Crystal & Symmetry & Theory & Result \\
\hline
Ge₂N₂O & Cmc2₁ & DFT (PBEsol) & cell volume 279.3 Å³; number of formula units Z 4; volume per atom 13.97 Å³ \\
Nowotny–Juza lithium zinc phosphide & - & RPBE & volume of the conventional unit cell 197.3 Å³; number of atoms in the cell 12 \\
HfTi3S4O4 & Cmmm & SevenNet-l3i5 (machine-learned potential) & cell volume V 364.3 Å³; number of atoms in the cell 24 \\
Al₂S₃ (aluminium sulfide) & R3m & r2SCAN+rVV10 & cell volume (hexagonal axes, Z = 3) 292.7 Å³ \\
Pd₃S₂Tl₂ & R-3m & r2SCAN meta-GGA & volume of the conventional unit cell (hexagonal axes, 21 atoms) 424.7 Å³ \\
CGe₃Pb₂ & Cm & DFT (PBEsol) & conventional cell volume (12 atoms) 284.5 Å³ \\
B₂Fe₅Ge & I4/mcm & r2SCAN meta-GGA & cell volume (32 atoms) 328.3 Å³; volume per atom 10.26 Å³ \\
AgCo₇CuSn₃ & Imm2 & HSE06 hybrid DFT & cell volume (Z = 2) 361.1 Å³ \\